Computed values

[DFT-r2SCAN] FeNdSi2 (No. 63): energy above hull = 6 meV/atom, states at Fermi level = 0.38 per eV per atom, unenhanced Sommerfeld coefficient = 3.60 mJ/(mol K²), density = 6.00 g/cm³, net moment without 4f moments = 0.00 μB per formula unit
[DFT-r2SCAN] Hf2MgRh4Sn (No. 166): energy above hull = 22 meV/atom, cohesive energy = 5.79 eV/atom, states at Fermi level = 0.63 per eV per atom, unenhanced Sommerfeld coefficient = 11.92 mJ/(mol K²), density = 11.57 g/cm³, formation energy with spin-orbit coupling = -0.860 eV/atom
[r2SCAN+rVV10] amorphous AlN (remark: a learned potential made the glass): vibrational entropy at 300 K = 1.37 k_B per atom, zero-point energy = 94.9 meV/atom
[PBEsol+DMFT] Co9InSn2 (No. 164): electronic heat capacity coefficient γ = 69.20 mJ/(mol K²)